Computed values

We ran r²SCAN on Ca3Rh2Ge4 (#12) and found that its DOS at E_F is 0.51 per eV per atom. When Y6Ge2SiSe3 (C2/m) is calculated with r2SCAN+rVV10, the DOS at E_F is 0.14 per eV per atom. When La4Bi2Sb (I-42d) is calculated with r2SCAN+rVV10, the DOS at E_F is 0.93 per eV per atom. When 1T-titanium diselenide is calculated with r2SCAN+rVV10, the DOS at E_F is 0.18 per eV per atom. When YbCo2 (#227) is calculated with r²SCAN, the DOS at E_F is 1.10 per eV per atom. We ran r²SCAN on Y6Ru2In (#71) and found that its DOS at E_F is 0.86 per eV per atom. We ran r²SCAN on CrPd5As (#123) and found that its DOS at E_F is 0.53 per eV per atom. When VPd6Au5 (#71) is calculated with r²SCAN, the DOS at E_F is 0.41 per eV per atom. When Pd2ZnAl8 (#12) is calculated with r²SCAN, the DOS at E_F is 0.21 per eV per atom. We ran r²SCAN on BaAg5 (#216) and found that its DOS at E_F is 0.66 per eV per atom. We ran r²SCAN on ordered Ba0.5Sr0.5Mg (#225) and found that its DOS at E_F is 0.88 per eV per atom. We ran r²SCAN on YCr2Si2C (#123) and found that its DOS at E_F is 0.43 per eV per atom. We ran r²SCAN on BaPt2SnSb (#11) and found that its DOS at E_F is 0.45 per eV per atom. When TlFeUSe3 (#63) is calculated with r2SCAN+rVV10, the DOS at E_F is 0.47 per eV per atom. We ran r²SCAN on MgRh2Sn4 (#166) and found that its DOS at E_F is 0.42 per eV per atom. When Sr2Au4Zn3Si (#115) is calculated with r²SCAN, the DOS at E_F is 0.31 per eV per atom. We ran r2SCAN+rVV10 on CrVTe4 (#12) and found that its DOS at E_F is 0.42 per eV per atom. When Ca5Au5Zn2 (#12) is calculated with r²SCAN, the DOS at E_F is 0.50 per eV per atom. When CeTl2Sn (#123) is calculated with r²SCAN, the DOS at E_F is 0.70 per eV per atom. We ran r²SCAN on CeNiSi (I41md) and found that its DOS at E_F is 1.29 per eV per atom. When Ca3Au7Sn2Ge2 (#44) is calculated with r²SCAN, the DOS at E_F is 0.34 per eV per atom. When CrAu5 (#8) is calculated with r²SCAN, the DOS at E_F is 0.32 per eV per atom. We ran r²SCAN on HfTiFeRu (#99) and found that its DOS at E_F is 0.28 per eV per atom. We ran r²SCAN on RhAgZn2 (#123) and found that its DOS at E_F is 0.20 per eV per atom. When Mg8Au2In3 (Cmmm) is calculated with r²SCAN, the DOS at E_F is 0.35 per eV per atom. When Sr2Pt2ZnAl (#72) is calculated with r²SCAN, the DOS at E_F is 0.44 per eV per atom. We ran r²SCAN on Y2AuGa7 (P4mm) and found that its DOS at E_F is 0.20 per eV per atom. We ran r²SCAN on BaPd2Sb2 (#129) and found that its DOS at E_F is 0.51 per eV per atom. When Mn3Ir (P21/m) is calculated with r²SCAN, the DOS at E_F is 0.54 per eV per atom. When NbRh3 (#194) is calculated with r²SCAN, the DOS at E_F is 0.60 per eV per atom. We ran r²SCAN on V4SnC2Sb (P-6m2) and found that its DOS at E_F is 0.62 per eV per atom. We ran r²SCAN on Zn5Al3 (#166) and found that its DOS at E_F is 0.28 per eV per atom.